| formula | space group | method | remark | result |
|---|---|---|---|---|
| ordered Sc$_{0.2}$Ga$_{0.8}$N | #87 | GFN1-xTB (tight binding) | - | volume of the conventional unit cell 202.9 Å³; number of atoms in the cell 20 |
| Hf$_2$Ti$_5$IrSi$_8$ | #6 | PET-OMat-S (machine-learned potential) | - | unit cell volume (Z = 1) 245.3 Å³ |
| Pb$_2$Sn$_3$HgSe$_6$ | #8 | DFT-HSE06 | - | cell volume V 690.4 Å³; number of formula units Z 2 |
| Pd$_3$Zn | #139 | DFT-r2SCAN | - | unit cell volume 116.3 Å³; number of formula units Z 2; volume per atom 14.54 Å³ |
| hcp Ir | P63/mmc | MACE-MPA-0 (machine-learned potential) | - | unit cell volume 28.89 Å³; number of atoms in the cell 2 |
| ErRhGa | #62 | DFT-r2SCAN | - | volume of the conventional unit cell (12 atoms) 219.6 Å³ |
| ZnSnSe$_2$ | #31 | r²SCAN+rVV10 | - | unit cell volume (Z = 20) 2022 Å³ |
| Mg$_4$SiP$_4$ | #215 | DFT-r2SCAN | - | unit cell volume 189.0 Å³; number of atoms in the cell 9; volume per atom 21.00 Å³ |
| ThCr2Si2-type BaRu$_2$As$_2$ | #139 | PET-MAD-S 1.6 (machine-learned potential) | - | conventional cell volume 214.8 Å³; number of atoms in the cell 10; volume per atom 21.48 Å³ |
| HfTiVN$_3$ | #156 | PET-OMAD-S (machine-learned potential) | - | volume of the unit cell (Z = 1) 58.48 Å³ |
| NiTcO3 | P-1 | r²SCAN+U | - | volume of the unit cell 103.3 Å³; number of formula units Z 2; volume per atom 10.33 Å³ |
| CdMn$_3$S$_4$ | #215 | DFT-r2SCAN | - | cell volume (Z = 1) 178.9 Å³; volume per atom 22.36 Å³ |
| In$_2$Bi | #191 | DFT-PBE | - | conventional cell volume (3 atoms) 89.59 Å³ |
| half-Heusler LiZnAs | F-43m | PBE+D3(BJ) | - | volume of the conventional unit cell 202.6 Å³; number of atoms in the cell 12; volume per atom 16.88 Å³ |
| ZrTa$_3$Si$_3$Ge | #6 | vdW-DF-cx | - | conventional cell volume (8 atoms) 128.5 Å³ |
| Ag$_2$MoI$_4$O$_{14}$ | #15 | RPBE | it relaxed far from the starting structure | unit cell volume (Z = 4) 1789 Å³ |